Computed values

Crystal; Space group; Theory; Remark; Magnetic moment [μB per atom]
monoclinic LiAs₃O₄Cl₂; Cc, no. 9; r²SCAN+rVV10; -; 0.00
rhombohedral Zn₂In(BO₃)I₂; R3, no. 146; DFT (r2SCAN); -; 0.00
tetragonal NdRh₂As₂; P4/nmm, no. 129; DFT (r2SCAN); 4f moments left out; 0.00
monoclinic KGeBr₂F; P2₁/m, no. 11; r²SCAN+rVV10; -; 0.00
K3SiF7; P4/mbm; DFT (r2SCAN); -; 0.00
cubic ThRh₃B; Pm3̄m, no. 221; DFT (r2SCAN); -; 0.00
LiV2O3(OH); P21/m; r²SCAN+U+rVV10; -; 0.50
monoclinic barium pyrophosphate (Ba₂P₂O₇); C2/m, no. 12; DFT (PBE); -; 0.00
monoclinic Na₃VSeS₃; P2₁, no. 4; r²SCAN+rVV10; -; 0.00
cubic LiNiIn₂; Fm3̄m, no. 225; r²SCAN+rVV10; -; 0.00
orthorhombic Ta₇Ni₆Os₃B₂; Amm2, no. 38; DFT (PBE); -; 0.00
cubic RhPdCuGa; F4̄3m, no. 216; DFT (PBEsol); -; 0.00